## InHgAsSe (R3m), Vac_{As} center
a hydrogen-like model (on r²SCAN+rVV10's band mass) results
remark: a hydrogen-like estimate
HSE06 energy separation between the deepest anion vacancy level and the nearer band edge: 0.03 eV
donor level below the CBM (HSE06): 0.00 eV